Simulation summary

Task: estimate the DFT-r2SCAN result for AuAg2 (space group No. 12).
Answer: states at Fermi level with spin-orbit coupling 0.27 per eV per atom

Task: estimate the r2SCAN+rVV10 result for SnIn3Se6 (space group No. 11).
Answer: states at Fermi level with spin-orbit coupling 0.12 per eV per atom

Task: estimate the DFT-r2SCAN result for Pt12Ni6Fe (space group No. 148).
Answer: states at Fermi level with spin-orbit coupling 1.02 per eV per atom and cohesive energy with spin-orbit coupling 5.05 eV/atom

Task: estimate the DFT-r2SCAN result for K5Bi2F12 (space group C2/m).
Answer: states at Fermi level with spin-orbit coupling 0.22 per eV per atom

Task: estimate the DFT-r2SCAN result for Y4SbAsS2 (space group P2/m).
Answer: states at Fermi level with spin-orbit coupling 0.34 per eV per atom

Task: estimate the DFT-r2SCAN result for Sn7Pd4Sr3 (space group No. 12).
Answer: states at Fermi level with spin-orbit coupling 0.42 per eV per atom

Q: What does DFT-r2SCAN give for InAuZr (space group No. 194)?
A: The states at Fermi level with spin-orbit coupling is 0.73 per eV per atom.

Q: What does DFT-r2SCAN give for RhPt2Zn (space group Cmmm)?
A: The states at Fermi level with spin-orbit coupling is 0.74 per eV per atom and the cohesive energy with spin-orbit coupling is 4.59 eV/atom.

Task: estimate the r2SCAN+rVV10 result for Dy2Sb5 (space group No. 11).
Answer: states at Fermi level with spin-orbit coupling 0.23 per eV per atom

Task: estimate the r2SCAN+rVV10 result for PtPd2Se6 (space group No. 12).
Answer: states at Fermi level with spin-orbit coupling 0.15 per eV per atom

Task: estimate the DFT-r2SCAN result for HfZrInC (space group P-3m1).
Answer: states at Fermi level with spin-orbit coupling 0.25 per eV per atom

Task: estimate the r2SCAN+rVV10 result for Bi4Sb3Te (space group Pm).
Answer: states at Fermi level with spin-orbit coupling 0.45 per eV per atom